Formula & Symmetry & Theory & Remark & Result \\
\hline
NiWO4 & P2/c & HSE06 hybrid DFT & not the ground state & unit cell volume (12 atoms) 128.4 Å³ \\
cubic Ag$_{7}$Sn & Fm$\bar{3}$m & HSE12 & - & cell volume 584.9 Å³; number of formula units Z 4; volume per atom 18.28 Å³ \\
tetragonal Mg$_{3}$ZnO$_{4}$ & I4/mmm & PET-OMAD-S+D3(BJ) (machine-learned potential) & - & volume of the conventional unit cell 147.8 Å³; number of formula units Z 2 \\
monoclinic Hg$_{3}$Ga$_{2}$S$_{6}$ & P2$_{1}$ & r2SCAN meta-GGA & - & cell volume (22 atoms) 526.5 Å³ \\
tetragonal NaMgAsO$_{4}$ & I$\bar{4}$ & HSE06 hybrid DFT & - & cell volume 215.0 Å³; number of atoms in the cell 14 \\
tetragonal NaBe$_{4}$As$_{3}$ & P4/mmm & CHGNet 0.3.0 (machine-learned potential) & - & unit cell volume (Z = 1) 127.9 Å³ \\
trigonal AlB$_{3}$P$_{2}$As$_{2}$ & P3m1 & MACE-MPA-0 (machine-learned potential) & doubtful: it relaxed to a cell whose proportions differ from the given one's by over 8% & cell volume (Z = 1) 115.6 Å³ \\
alpha-CdP$_{2}$ & - & r2SCAN meta-GGA & - & unit cell volume 280.2 Å³; number of formula units Z 4 \\
orthorhombic K$_{2}$SnBrI$_{3}$ & Immm & GGA-PBEsol & - & unit cell volume 615.4 Å³; number of formula units Z 2 \\
rhombohedral InGa$_{2}$Al$_{4}$N$_{7}$ & R3m & r2SCAN meta-GGA & - & unit cell volume (hexagonal axes) 478.6 Å³; number of atoms in the cell 42 \\
trigonal Sc$_{6}$O & P$\bar{3}$1m & SCAN+rVV10 & - & volume of the unit cell (Z = 1) 145.7 Å³ \\
trigonal MgSnN$_{2}$ & P3m1 & r2SCAN meta-GGA & - & conventional cell volume (Z = 1) 56.13 Å³ \\